Computed values

| formula | symmetry | functional | result |
|---|---|---|---|
| Ni5Pt2 | C2/m | r²SCAN | cell volume per atom 12.1 A^3/atom |
| Ag3ZrTe4 | Pm | the RPA on the volume (on r2SCAN's orbitals) | volume in the random-phase approximation 27.81 A^3/atom |
| Au2PtIn | P4/mmm | r²SCAN | average interband ε₂ between 800 and 2500 nm 17 |
| TaW3 | Cmcm | r²SCAN | tantalum 5d density of states at the Fermi energy per eV per tantalum atom 0.22; tungsten 5d density of states at the Fermi energy per eV per tungsten atom 0.25 |
| BiGa2OF7 | Imm2 | r²SCAN | elastic constant C44 1.4 GPa; elastic constant C55 5.9 GPa; elastic constant C66 38.3 GPa |
| AlSb(110)/HfGa3 interface | - | r²SCAN | interfacial energy σ 1.08 J/m2 |
| YbNiAl | P-62m | r²SCAN | ħω_p 3.1 eV; root-mean-square Fermi velocity 0.23 ×10⁶ m/s; density of states at the Fermi level for both spins 1.23 per eV per atom; λe-ph 0.34; transport e-ph coupling strength (λtr) 0.32; phonon energy at 50% of the integrated transport EPC strength λtr 16 meV |
| Tl2Ca2O5 | Cmc21 | HSE06 | computed bandgap 2.08 eV |